First-principles data

compound & symmetry & method & result \\
\hline
TiAgCl$_{6}$ & P$\bar{1}$ & PBEsol & unit-cell volume (8 atoms) 202.9 Å³; volume per atom 25.36 Å³ \\
CH$_{4}$N$_{2}$S & P2$_{1}$/c & r2SCAN+D3(BJ) & unit cell volume 367.4 Å³; number of atoms in the cell 32 \\
TiSnPtTe$_{6}$ & P3m1 & rVV10 & unit cell volume 265.2 Å³; number of formula units Z 1 \\
SrH$_{2}$PbO$_{2}$BrCl & Cm & MACE-MPA-0 (machine-learned potential) & volume of the unit cell 311.8 Å³; number of formula units Z 2 \\